Calculated properties

orthorhombic Y-Pd compound Y2Pd3 (space group Cmce) by r²SCAN → wavelength at the reflectance minimum 610 nm, dip reflectance 46 %
hexagonal Y3Ga4Ge2 (yttrium gallium germanide) (space group P-62m) by r²SCAN → wavelength at the reflectance minimum 520 nm, dip reflectance 53 %
cubic Zr-Mn-Rh compound ZrMnRh2 (space group Fm-3m) by r²SCAN → wavelength at the reflectance minimum 740 nm, dip reflectance 52 %
tetragonal ScPd5B (scandium palladium boride) (space group P4/mmm) by r²SCAN → wavelength at the reflectance minimum 610 nm, dip reflectance 47 %
rhombohedral CaYTe2 (calcium yttrium telluride) (space group R-3m) by r²SCAN+rVV10 → wavelength at the reflectance minimum 690 nm, dip reflectance 9 %
rhombohedral C3Hf4S (space group R-3m) by r²SCAN → wavelength at the reflectance minimum 480 nm, dip reflectance 27 %
tetragonal LaIrP (lanthanum iridium phosphide) (space group I4_1md) by r²SCAN → wavelength at the reflectance minimum 690 nm, dip reflectance 44 %
cubic Mg-Au-Ga compound MgAuGa (space group F-43m) by r²SCAN → wavelength at the reflectance minimum 400 nm, dip reflectance 19 %
La2Cu3AuGe4 (space group P-4m2) by r²SCAN → wavelength at the reflectance minimum 740 nm, dip reflectance 48 %
CaPt2Sn (space group P63/mmc) by r²SCAN → wavelength at the reflectance minimum 420 nm, dip reflectance 39 %
orthorhombic Ca-Zn compound CaZn5 (space group Pnma) by r²SCAN → wavelength at the reflectance minimum 720 nm, dip reflectance 59 %
hexagonal Ba-Pd-Sn compound BaPd3Sn2 (space group P6mm) by r²SCAN → wavelength at the reflectance minimum 720 nm, dip reflectance 45 %